Calculated properties

triclinic CrHgPb₂O₆ (P1̄, no. 2)
functional: r2SCAN
total spin moment per formula unit: 0.00 μB

hexagonal NpRb₂Si₃O₉ (P6₃/m, no. 176)
functional: r2SCAN+U
net magnetic moment: 0.00 μB per formula unit

La3SnO6 (R-3)
functional: r2SCAN
net moment per formula unit: 0.00 μB

rhombohedral ReIn₆O₁₂ (R3̄, no. 148)
functional: r2SCAN
magnetic moment: 0.00 μB/formula unit

monoclinic TcMo₂O₈ (C2/m, no. 12)
functional: r2SCAN+U
magnetic moment per formula unit: 0.00 μB

La5As4S (Immm)
functional: r2SCAN
magnetic moment: 0.00 μB per formula unit

UGeO4 (I41/amd)
functional: r2SCAN
remark: other calculations of this phase find no net moment
total spin moment: 2.00 μB per formula unit

tetragonal PdCoZr₄ (P4/mmm, no. 123)
functional: r2SCAN
remark: another spin order may be lower
magnetic moment per formula unit: 1.21 μB

cubic iron monogermanide
functional: B3LYP
remark: in its own antiferromagnetic order
magnetic moment: 0.00 μB per formula unit

orthorhombic Ni₅Ge (Cmmm, no. 65)
functional: PBEsol
total spin moment: 0.80 μB per formula unit

ilmenite-type calcium tin oxide
functional: HSE06
magnetic moment: 0.00 μB per formula unit

monoclinic SiC₆As₂H₁₈Cl₄ (P2₁/c, no. 14)
functional: r2SCAN+rVV10
net magnetic moment: 0.00 μB per formula unit

rhombohedral SnRu₂Cr (R3̄m, no. 166)
functional: optB86b-vdW
total spin moment per formula unit: 0.00 μB

Ti2CoIn (F-43m)
functional: r2SCAN
remark: doubtful; another spin order may be lower
total spin moment: 2.01 μB per formula unit

orthorhombic Zn₂Ni₅Sb (Cmmm, no. 65)
functional: r2SCAN
total spin moment: 0.00 μB per formula unit

perovskite barium zirconium trisulfide (Pnma, no. 62)
functional: r2SCAN
total spin moment: 0.00 μB/formula unit

PdAs2 (Pa-3)
functional: r2SCAN
net moment: 0.00 μB per formula unit

tetragonal MnCuRbS₂ (I4̄m2, no. 119)
functional: r2SCAN
net moment: 0.00 μB/formula unit

monoclinic MoCoNi₂O₆ (P2/c, no. 13)
functional: r2SCAN+U
magnetic moment per formula unit: 0.00 μB

monoclinic MoO₃·H₂O (Cm, no. 8)
functional: r2SCAN+rVV10
magnetic moment: 0.00 μB/formula unit

trigonal Mn₃ZnTe₄ (P3̄m1, no. 164)
functional: LDA
remark: other calculations of this phase find no net moment
total magnetic moment: 11.51 μB/formula unit

CdTlAs (Pnma)
functional: r2SCAN+rVV10
magnetic moment per formula unit: 0.00 μB

tetragonal ZrNpC₂ (P4/nmm, no. 129)
functional: r2SCAN
total spin moment per formula unit: 0.00 μB

monoclinic Co₂Fe₅ (C2/m, no. 12)
functional: PBEsol
magnetic moment: 15.88 μB/formula unit

CsAsF6 (R-3m)
functional: PBE
total magnetic moment: 0.00 μB per formula unit

cubic AlZnCoTi (F4̄3m, no. 216)
functional: r2SCAN+rVV10
total spin moment: 0.00 μB per formula unit

Ni7Pd (Fm-3m)
functional: AM05
total magnetic moment: 4.84 μB per formula unit

Zr2FeN (P63/mmc)
functional: PBEsol+SOC
net magnetic moment per formula unit: 0.81 μB

orthorhombic SnCu₂SiSe₄ (Ama2, no. 40)
functional: r2SCAN
magnetic moment per formula unit: 0.00 μB

tetragonal Ga₃Rh₂Ni₄Ta₃ (I4/mmm, no. 139)
functional: r2SCAN
total spin moment: 0.00 μB/formula unit

trigonal Al₂Ru₃Zr (P3̄m1, no. 164)
functional: SCAN
net magnetic moment: 0.00 μB/formula unit

triclinic Mo₃Fe₂AgO₁₂ (P1̄, no. 2)
functional: r2SCAN+U
magnetic moment: 0.00 μB/formula unit